DFT results

CCaCr (P4/nmm) was studied in r²SCAN+rVV10, where its product of resistivity and electron mean free path along the least favourable axis equals 64.1 ×10⁻¹⁶ Ω m².

Within r2SCAN meta-GGA, Si16BC14N (Pmm2) is found to have a rigidity modulus of 196 GPa and an elastic modulus (E) of 454 GPa.

YTiGe (P4/nmm) was studied in r2SCAN meta-GGA, where its 4p-projected electron count per Ge site in the occupied bands equals 3.3 and its occupied Ge 4p band centre relative to E_F equals -2.40 eV.

Li in an interstitial position in O0.6364Zr0.1818Al0.1818 glass (site average, Fermi energy at the valence-band edge, relative to body-centred cubic lithium) was studied in r2SCAN meta-GGA (remark: the same calculation in HSE06 failed its lab check; a learned potential made the glass), where its defect formation energy E_f in the +1 charge state equals -3.81 eV and its defect formation energy E_f in the 0 charge state equals -0.12 eV.

Within r2SCAN meta-GGA, AlGaN2 (10-10) covered by NbRh3 is found to have an interfacial energy per unit area (γ_int) of 2.10 J/m^2.

Within r²SCAN+DMFT at 600 K with a fixed double counting, Co2GeNSr (Cmcm) is found to have a magnetic-ion contribution to the states at the poorer edge of the DMFT gap (0 if there is no gap or a wide band sets it) of 0.00 %.

Mg3Te4Zn (I-42m) (temperature: 300) was studied in r²SCAN+rVV10, where its lattice thermal conductivity along the c axis at room temperature (BTE, r2SCAN) equals 10.89 W m⁻¹ K⁻¹.

BaCuGaPd (R3m) (under biaxial strain of +3% in the (0001) plane) was studied in r2SCAN meta-GGA, where its unit cell dimension a equals 4.521 Å, its c lattice constant equals 16.56 Å, its volumetric mass density equals 6.406 g/cm3, its avg. NN distance r_NN equals 2.736 Å, its minimum first-shell distance around Pd equals 2.621 Å and its first-shell Pd bond distance (max.) equals 2.690 Å.

Within HSE06 hybrid DFT, Cs2U2NpSe6 (C2/m) is found to have a computed bandgap energy of 0.44 eV.

Within r2SCAN meta-GGA, AgCeO8Pa2 (F222) is found to have an electron effective mass of 7.50 m_e.

Within r²SCAN+U, CoLi6O4 (P42/nmc) (evaluated at temperature T = 300 K) is found to have an a-axis κ_ph within one 100 nm crystallite of 4.3 W m⁻¹ K⁻¹, a grain-interior phonon thermal conductivity parallel to b at 100 nm grain size of 4.3 W m⁻¹ K⁻¹ and a κ_L along c in a single 100 nm grain of 4.8 W m⁻¹ K⁻¹.

Cl6F8NbO2Te2V (Cm) was studied in r²SCAN+rVV10, where its bulk modulus K equals 22 GPa.

Electrons in CaLa4Cu6S10 (P-1) was studied in r²SCAN + spin-orbit coupling, where its thermoelectric power at room temperature and a carrier density of 1e+18 cm⁻³ equals -616 uV/K, its thermoelectric power at room temperature and a carrier density of 1e+19 cm⁻³ equals -419 uV/K, its thermoelectric power at room temperature and a carrier density of 1e+20 cm⁻³ equals -232 uV/K and its thermoelectric power at room temperature and a carrier density of 1e+21 cm⁻³ equals -85 uV/K.

LiPbRbS2 (C2/m) was studied in r²SCAN+rVV10, where its modulus of the lithium nuclear quadrupole coupling e²Qq/h equals 0.054 MHz, its highest zero-field quadrupole resonance frequency of the Li nuclei equals 0.028 MHz, its electric field gradient (EFG) V_zz at lead nuclei equals -30.7 ×10²¹ V/m² and its η of the EFG at Pb equals 0.17.

IrNTi6 (P-1) was studied in r2SCAN meta-GGA, where its N(E_F) with SOC equals 0.65 per eV per atom and its SOC-corrected cohesive energy equals 5.68 eV per atom.

Ga substituting for Ta in O0.7143Ta0.2857 glass was studied in HSE06 hybrid DFT (remark: this method missed its lab check; a learned potential made the glass; only 3 of 6 sites gave a value), where its σ[ε_vert(-4→-3) − E_VBM] over sites equals 0.15 eV.